HSE gives Rb2LiTiCl6 (P-3m1) a volume of the unit cell (10 atoms) of 270.0 Å³.
PET-MAD-S 1.6+D3(BJ) (machine-learned potential) predicts that ScInN2 (R3m) has a cell volume (hexagonal axes) of 179.1 Å³ and a number of formula units Z of 3.
r²SCAN gives RbPtO6I (P312) a unit cell volume of 149.4 Å³ and a number of atoms in the cell of 9.
PET-OMAD-S (machine-learned potential) gives RbBaSb (F-43m) a unit cell volume of 569.6 Å³ and a number of formula units Z of 4.
r2SCAN+rVV10 predicts that TiSnCl6 (C2/m) has a unit cell volume (16 atoms) of 414.6 Å³.
rev-vdW-DF2 gives B2 LuZn (Pm-3m) a cell volume V (Z = 1) of 41.48 Å³.
r2SCAN+rVV10 predicts that Mn2Au2Te (I-4m2) has a unit-cell volume of 2452 Å³, a number of formula units Z of 22 and a volume per atom of 22.29 Å³.
PET-OMat-S (machine-learned potential) gives YRu3SnSi (P-6m2) a unit-cell volume (Z = 1) of 108.4 Å³.
HSE gives Ni2Ga2Si (C2/m) a unit cell volume (10 atoms) of 130.4 Å³ and a volume per atom of 13.04 Å³.
MACE-MPA-0 (machine-learned potential) gives Be3HgS4 (P-43m) a unit cell volume (8 atoms) of 136.6 Å³ and a volume per atom of 17.08 Å³.
optB88-vdW gives VPd3Se4 (P-43m) a cell volume (8 atoms) of 204.1 Å³.
AM05 gives LuTl2InCl6 (R3) a unit cell volume (hexagonal axes) of 1001 Å³ and a number of formula units Z of 3.
PET-OMAD-S (machine-learned potential) gives SnPb2S3 (I4/mmm) a volume of the unit cell of 300.3 Å³ and a number of formula units Z of 2.
GGA-PBEsol predicts that Sc2FeCo3 (R-3m) has a unit-cell volume (hexagonal axes) of 236.2 Å³ and a number of formula units Z of 3.
vdW-DF2 predicts that Sb3GaN2As2 (Amm2) has a unit-cell volume of 371.0 Å³ and a number of formula units Z of 2.
r2SCAN+rVV10 gives Bi2AlO5 (P-1) a unit cell volume of 835.8 Å³, a number of formula units Z of 8 and a volume per atom of 13.06 Å³.
GGA-PBEsol gives BaSr2O3 (Immm) a unit-cell volume (Z = 2) of 228.8 Å³.
r²SCAN predicts that Cu2AlBO4 (I-4) has a unit cell volume of 150.6 Å³, a number of formula units Z of 2 and a volume per atom of 9.410 Å³.
HSE predicts that Cs2Rb2HgBi2 (R-3m) has a conventional cell volume (hexagonal axes) of 1178 Å³, a number of atoms in the cell of 21 and a volume per atom of 56.10 Å³.
r²SCAN gives SrPt2O4 (I41/a) a unit cell volume (Z = 4) of 374.1 Å³ and a volume per atom of 13.36 Å³.
PET-MAD-S 1.6 (machine-learned potential) predicts that Cs2KTlCl6 (Fm-3m) has a unit cell volume (40 atoms) of 1358 Å³.
GGA-PBEsol gives Ca4HgSe5 (R-3m) a volume of the unit cell (hexagonal axes) of 749.8 Å³, a number of formula units Z of 3 and a volume per atom of 24.99 Å³.
PBE+D3(BJ) gives SnSSe (Cm) a cell volume (18 atoms) of 432.7 Å³.
LAK gives RuPtAgAl (F-43m) (remark: doubtful: the run may have ended in a false, metastable or unconverged electronic or spin state) a volume of the conventional unit cell (Z = 4) of 253.5 Å³.